First-principles data

* orthorhombic platinum dialuminide (Pnma): r2SCAN average QTAIM charge of Pt -3.86 e, average QTAIM charge of Al 1.93 e
* rhombohedral AlGaMgGe (R3m): r2SCAN average QTAIM charge of Mg 1.56 e, average QTAIM charge of Ga -1.13 e, average QTAIM charge of Al 1.43 e, average QTAIM charge of Ge -1.86 e
* LiPaNS (R-3m): r2SCAN average QTAIM charge of Li 0.87 e, average QTAIM charge of Pa 2.31 e, average QTAIM charge of N -1.66 e, average QTAIM charge of S -1.52 e
* orthorhombic thallium titanyl phosphate (Pnna): r2SCAN average QTAIM charge of Tl 0.85 e, average QTAIM charge of Ti 2.40 e, average QTAIM charge of P 3.88 e, average QTAIM charge of O -1.43 e
* tetragonal platinum(II) sulfate (P4<sub>2</sub>/m): r2SCAN average QTAIM charge of Pt 1.04 e, average QTAIM charge of S 4.03 e, average QTAIM charge of O -1.27 e
* tetragonal AgPd<sub>5</sub>Si (P4/mmm): r2SCAN average QTAIM charge of Pd -0.25 e, average QTAIM charge of Ag 0.14 e, average QTAIM charge of Si 1.11 e
* triclinic NpLi<sub>2</sub>NaBr<sub>8</sub> (P-1): r²SCAN+U average QTAIM charge of Na 0.88 e, average QTAIM charge of Li 0.90 e, average QTAIM charge of Np 2.17 e, average QTAIM charge of Br -0.61 e
* hexagonal Y<sub>3</sub>Se<sub>4</sub>O<sub>12</sub>F (P6<sub>3</sub>): r2SCAN average QTAIM charge of Y 2.34 e, average QTAIM charge of Se 2.11 e, average QTAIM charge of O -1.22 e, average QTAIM charge of F -0.83 e
* tetragonal Be<sub>2</sub>YbSi<sub>2</sub> (P4/nmm): r2SCAN average QTAIM charge of Yb 1.38 e, average QTAIM charge of Be 1.41 e, average QTAIM charge of Si -2.10 e
* monoclinic AlLa<sub>3</sub>Ge (C2/m): r2SCAN average QTAIM charge of La 0.99 e, average QTAIM charge of Al -1.15 e, average QTAIM charge of Ge -1.83 e
* monoclinic TcRb<sub>2</sub>I<sub>4</sub>Br<sub>2</sub> (C2/m): r²SCAN+rVV10 average QTAIM charge of Rb 0.85 e, average QTAIM charge of Tc 1.17 e, average QTAIM charge of I -0.45 e, average QTAIM charge of Br -0.54 e
* monoclinic Pt<sub>2</sub>Ni<sub>6</sub>V (C2/m): r2SCAN average QTAIM charge of V 1.31 e, average QTAIM charge of Ni 0.05 e, average QTAIM charge of Pt -0.80 e